Simulation summary

When CsRbGa2BrCl5 in Imm2 is calculated with PBEsol, the unit cell volume is 562.6 Å³ and the number of formula units Z is 2.

When Cu2S2Te2V in No. 35 is calculated with rev-vdW-DF2, the unit cell volume (14 atoms) is 342.2 Å³.

When NiFeHfTi2Mo17S39 in P1 is calculated with r2SCAN, the unit cell volume (Z = 1) is 1130 Å³.

We ran PBEsol on ordered Ta4CoAl0.5Ga0.5 in No. 89 and found that its unit cell volume (12 atoms) is 191.9 Å³.

When HfVRuNi in P4mm is calculated with PET-OMat-S (machine-learned potential), the unit cell volume is 59.00 Å³, the number of formula units Z is 1 and the volume per atom is 14.75 Å³.

When Ga2SeSi in No. 33 is calculated with r2SCAN+rVV10, the unit cell volume (16 atoms) is 366.4 Å³.

We ran PBEsol on GeIn2Na2S6 in No. 9 and found that its unit cell volume is 1111 Å³ and its number of atoms in the cell is 44.

When Cs2LiBaBr5 in Cmc21 is calculated with r2SCAN+rVV10, the unit cell volume is 1374 Å³ and the number of formula units Z is 4.